Calculated properties

Within r2SCAN+U+rVV10, trigonal Fe3SbO6 in P-3, No. 147 is found to have a bulk elastic modulus of 33 GPa.

tetragonal Hf5AlSn2 in I4/mcm, No. 140 was studied in DFT (r2SCAN), where its imaginary part of the interband dielectric function at 3 eV equals 13 and its imaginary part of the interband dielectric function at 5 eV equals 9.9.

Within r2SCAN+rVV10 with HSE06 band edges, ML WSe2 contacted by Sb(01-12) (remark: this method failed a lab check: a barrier's change between two contacts, against spectra) is found to have an electron Schottky barrier of 0.724 eV and a hole Schottky barrier of 1.025 eV.

cubic NdSe(100) on a fcc Cu(111) substrate was studied in r2SCAN+rVV10, where its interfacial work of separation equals 1.78 J m-2, its shortest nearest-neighbour distance across the interface equals 2.71 Å and its Φ(film) − Φ(substrate) equals -2.45 eV.

Within DFT (r2SCAN), orthorhombic Sc6GaSi2 in Immm, No. 71 is found to have a C11 of 135 GPa, a C12 of 50.7 GPa, a C13 of 53.6 GPa, a C22 of 144 GPa, a C23 of 51.3 GPa and a C33 of 141 GPa.

tetragonal PrYCr4Si4 in P4/mmm, No. 123 was studied in DFT (r2SCAN), where its bulk elastic modulus equals 98 GPa.

Within DFT (r2SCAN), tetragonal MgTa2Ir2 in P4/mbm, No. 127 is found to have a reflectance at 450 nm of 52 %, a reflectance at 550 nm of 51 %, a reflectance at 633 nm of 53 % and a reflectance at 650 nm of 53 %.

trigonal NiPtGeO6 in P-31c, No. 163 (at 300 K) was studied in r2SCAN+U, where its wavenumber below which modes carry 50% of the heat in a polycrystal with 100 nm grains equals 90 cm^-1 and its wavenumber below which modes carry 90% of the heat in a polycrystal with 100 nm grains equals 191 cm^-1.

a (111)-oriented cubic ScTaRu2 surface in Fm-3m, No. 225 was studied in r2SCAN+rVV10, where its specific surface energy equals 3.10 J m-2.

Fm-3m CdF2(110) on Cmc21 SrBi2Ta2O9(100) was studied in r2SCAN+rVV10 with HSE06 band edges, where its valence band discontinuity ΔEv (positive if higher in the film) equals -2.21 eV and its conduction band discontinuity ΔEc (positive if higher in the film) equals -0.73 eV.

Within DFT (r2SCAN), tetragonal TiW in P4/nmm, No. 129 is found to have a DOS at EF of 0.84 per eV per atom.

cubic V6NiAu in Pm-3, No. 200 was studied in DFT (r2SCAN), where its C_abs/V of a small sphere in water (400–700 nm) equals 11 μm²/μm³ and its C_abs/V of a small sphere in water (700–1350 nm) equals 2.8 μm²/μm³.